First-principles data

gamma-P₃N₅ by AMSET (r²SCAN's bands fitted to HSE06's, with spin-orbit coupling) -> p-type Seebeck coefficient S (10¹⁹ cm⁻³, 300 K, AMSET) 431 μV/K, intrinsic hole–polar-phonon scattering rate at 300 K 8.0 per ps
ICl (P2₁/c) by AMSET (r²SCAN's bands fitted to HSE06's, with spin-orbit coupling) -> p-type Seebeck coefficient S (10¹⁹ cm⁻³, 300 K, AMSET) 498 μV/K, intrinsic hole–polar-phonon scattering rate at 300 K 243.9 per ps, fraction of hole scattering due to polar phonons in the pure crystal at 300 K 91 %
Ge2SbP3 (Pnma), temperature: 300, bands: hse06, carriers: holes, doping: 19 by AMSET without the carriers' screening of phonons (r²SCAN's bands fitted to HSE06's, with spin-orbit coupling) -> p-type Seebeck coefficient S (10¹⁹ cm⁻³, 300 K, AMSET) 361 μV/K
SmAgSe₂ (P3m1), temperature: 300, carriers: holes, doping: 19 by AMSET in r²SCAN with spin-orbit coupling -> p-type Seebeck coefficient S (10¹⁹ cm⁻³, 300 K, AMSET) 254 μV/K
NaBiTe₂ (R3̄m), temperature: 300, carriers: holes, doping: 19 by AMSET in r²SCAN with spin-orbit coupling -> p-type Seebeck coefficient S (10¹⁹ cm⁻³, 300 K, AMSET) 501 μV/K